Computed values

crystal  space group  case  method  remark  result  lab value
pseudowollastonite-type strontium metasilicate  -  -  r2SCAN  -  enthalpy of formation -3.29 eV atom⁻¹  formation enthalpy -390.4 kcal/mol, or -3.386 eV/atom (298 K)
CuGa2AsSe2  I-4m2  Cu on Ga's site, in the growth that favours it most  r2SCAN with HSE06 band edges  further charges may be stable  defect formation energy at mid-gap 0.84 eV  -
La5IrAu2  Pbam  -  r2SCAN  -  spectral extent of optical hyperbolicity 0.00 eV; average interband contribution to Im(ε) in the 800–2500 nm range 45  -
Tc$_5$RuSb  P2$_1$/m, No. 11  -  r2SCAN  -  enthalpy of formation 0.01 eV atom⁻¹  -
Rh$_2$Al$_5$  P6$_3$/mmc, No. 194  -  r2SCAN  -  intrinsic resistivity at 300 K 23.0 μΩ cm  -
PdTl2F6  Fm-3m  -  HSE03  -  calculated energy gap 3.45 eV  -
Y$_8$AsP$_3$Te$_4$  R-3m, No. 166  -  r2SCAN+rVV10  -  phosphorus 3p band centre (filled states only, Fermi level at zero) -3.38 eV; number of electrons in occupied 5s states per Te atom 1.6; tellurium 5s band centre (filled states only, Fermi level at zero) -12.35 eV; number of electrons in occupied 5p states per Te atom 4.6; tellurium 5p band centre (filled states only, Fermi level at zero) -3.95 eV  -
RhCuAl$_4$  P3m1, No. 156  -  HSE06  doubtful: it includes the strain energy of another functional's geometry  enthalpy of formation -0.18 eV atom⁻¹  -